formula & space group & system & theory & upper cut-off frequency enclosing 50% of the integrated spectral thermal conductivity κ(ω) [cm⁻¹] & upper cut-off frequency enclosing 90% of the integrated spectral thermal conductivity κ(ω) [cm⁻¹] \\
\hline
tetragonal Hf$_2$Pt$_2$InBi & No. 122 & at T = 600 K & r2SCAN & 45 & 102 \\
triclinic copper tungstate & No. 2 & at T = 300 K & r2SCAN & 62 & 257 \\
monoclinic CuNiO$_2$ & No. 12 & at T = 600 K & r²SCAN+U & 88 & 226 \\
CuGaCr4S8 & F-43m & at 300 K & r2SCAN & 50 & 135 \\
trigonal Au$_7$P$_{10}$I & No. 162 & at T = 600 K & r2SCAN & 54 & 236 \\
cubic Ga$_4$As$_3$N & No. 215 & at T = 300 K & r2SCAN & 56 & 113 \\
rhombohedral MoTeSe & No. 160 & at T = 300 K & r²SCAN+rVV10 & 58 & 106 \\
orthorhombic NaGe$_3$P$_3$ & No. 26 & at T = 300 K & r2SCAN & 60 & 132 \\